| Formula | Symmetry | System | Theory | Remark | Result |
|---|---|---|---|---|---|
| ZnLaPO | P4/nmm | P-site vacancy (VP), defect formation energy minimized over growth conditions | r2SCAN with HSE06 band edges | further charges may be stable | defect formation energy E^f for a mid-gap Fermi level 0.65 eV |
| YGd₇O₁₂ | I2₁2₁2₁ | - | r2SCAN | - | nearest-neighbour Y–O distance 2.26 Å; nearest-neighbour Gd–O distance 2.28 Å |
| dyscrasite (Ag₃Sb) | Pmm2 | - | r2SCAN | - | L* (CIELAB colour) 84; a* coordinate in CIELAB color space -1; b* 4; CIELAB chroma C* 4 |
| GaLiO₂ | Pnma | - | r2SCAN+rVV10 | - | heat of formation -2.2 eV/atom |
| ZrPb₂F₈ | Pnma | - | r2SCAN | - | principal EFG component V_zz at the Zr site 4.11 ×10²¹ V/m²; quadrupole asymmetry parameter for zirconium 0.52; magnitude of C_Q(Zr) 17.5 MHz; highest Zr NQR frequency 5.01 MHz |
| Rb₂As₃ | Fmmm | - | r2SCAN + spin-orbit coupling | The undoped crystal's own electrons and holes change the coefficient by 10 μV/K or more up to 10¹⁸ per cm³ at 600 K and up to 10¹⁹ at 900 K, and the second set's often at heavier doping and lower temperature too. Those values hang on the gap, and on giving electrons and holes the same relaxation time. r2SCAN usually makes a gap too narrow. HSE06 gives these bands a gap of 0.93 eV | number density of carriers of each sign without doping at 600 K 1.6e+17 cm^-3; number density of carriers of each sign without doping at 900 K 3.2e+18 cm^-3 |
| Be₂Ag₂F₇ | C2/m | - | r2SCAN | - | principal EFG component V_zz at the Ag site -9.03 ×10²¹ V/m²; quadrupole asymmetry parameter for silver 0.44; principal EFG component V_zz at the Be site 0.158 ×10²¹ V/m²; quadrupole asymmetry parameter for beryllium 0.76; magnitude of C_Q(Be) 0.201 MHz; highest Be NQR frequency 0.110 MHz |
| Zn₂TeSe | P3m1 | - | r2SCAN + spin-orbit coupling | The undoped crystal's own electrons and holes change the coefficient by 10 μV/K or more up to 10¹⁸ per cm³ at 900 K, and the second set's often at heavier doping and lower temperature too. Those values hang on the gap, and on giving electrons and holes the same relaxation time. r2SCAN usually makes a gap too narrow. HSE06 gives these bands a gap of 1.21 eV | intrinsic S at T = 600 K (DOS scattering model) -634 μV K⁻¹; intrinsic S at T = 900 K (DOS scattering model) -443 μV K⁻¹ |
| krieselite (Al₂GeO₄F₂) | - | Al-site vacancy (VAl), defect formation energy minimized over growth conditions | r2SCAN with HSE06 band edges | - | defect formation energy E^f for a mid-gap Fermi level 5.29 eV |
| LuBiO4 | I41/amd | - | r2SCAN+rVV10 | - | magnetic moment 0.0 μB/atom |
| stannite ZnCu₂SiS₄ | - | T/K = 600 | r2SCAN | - | frequency at which the normalised accumulated lattice thermal conductivity for 100 nm crystallites reaches 50% 51 cm^-1; frequency at which the normalised accumulated lattice thermal conductivity for 100 nm crystallites reaches 90% 85 cm^-1 |
| Sc2NiIrGa4 | Amm2 | - | r2SCAN | - | bulk modulus 126 GPa |